Computed values

formula; symmetry; functional; result
barium erbium copper selenide BaErCuSe3; Cmcm, orthorhombic; r²SCAN; "rms displacement along one axis (Er, 0 K) 3.5 pm; rms displacement along one axis (Er, 300 K) 9.0 pm"
HfAuIn; F-43m; r²SCAN; "rms displacement along one axis (In, 0 K) 3.5 pm; rms displacement along one axis (In, 300 K) 7.4 pm; rms displacement along one axis (Hf, 0 K) 3.0 pm; rms displacement along one axis (Hf, 300 K) 6.7 pm; rms displacement along one axis (Au, 0 K) 2.9 pm; rms displacement along one axis (Au, 300 K) 6.9 pm"
B20 RuSi; -; r²SCAN; "rms displacement along one axis (Si, 0 K) 4.5 pm; rms displacement along one axis (Si, 300 K) 6.5 pm; rms displacement along one axis (Ru, 0 K) 3.0 pm; rms displacement along one axis (Ru, 300 K) 5.2 pm"
massicot (PbO); -; r²SCAN; "rms displacement along one axis (O, 0 K) 6.1 pm; rms displacement along one axis (O, 300 K) 11.4 pm; rms displacement along one axis (Pb, 0 K) 3.5 pm; rms displacement along one axis (Pb, 300 K) 11.1 pm"
beta-Ga2O3; -; r²SCAN; "rms displacement along one axis (O, 0 K) 5.2 pm; rms displacement along one axis (O, 300 K) 7.2 pm; rms displacement along one axis (Ga, 0 K) 3.6 pm; rms displacement along one axis (Ga, 300 K) 6.3 pm"
intermetallic FeGa3; P4_2/mnm, tetragonal; r²SCAN; "rms displacement along one axis (Fe, 0 K) 3.6 pm; rms displacement along one axis (Fe, 300 K) 5.9 pm; rms displacement along one axis (Ga, 0 K) 4.3 pm; rms displacement along one axis (Ga, 300 K) 8.6 pm"
calcium aluminum oxide CaAl2O4; P2_1/m, monoclinic; r²SCAN; "rms displacement along one axis (O, 0 K) 4.9 pm; rms displacement along one axis (O, 300 K) 6.3 pm; rms displacement along one axis (Al, 0 K) 4.1 pm; rms displacement along one axis (Al, 300 K) 5.6 pm; rms displacement along one axis (Ca, 0 K) 4.5 pm; rms displacement along one axis (Ca, 300 K) 7.0 pm"